Task: estimate the r2SCAN meta-GGA result for trigonal CsScMo2O8 (space group P-3m1, No. 164).
Answer: volume of the unit cell 238.6 Å³, number of formula units Z 1 and volume per atom 19.88 Å³

Task: estimate the HSE06 hybrid DFT result for cubic LiTiRhPb (space group F-43m, No. 216).
Answer: volume of the unit cell (16 atoms) 252.7 Å³ and volume per atom 15.80 Å³